Simulation summary

| Compound | Space group | Functional | Result |
|---|---|---|---|
| AgSbF₈ | #2 | r2SCAN+rVV10 | volume of the unit cell (Z = 1) 129.5 Å³; volume per atom 12.95 Å³ |
| AuInSe₂ | #140 | PW91 | volume of the unit cell 384.1 Å³; number of formula units Z 4 |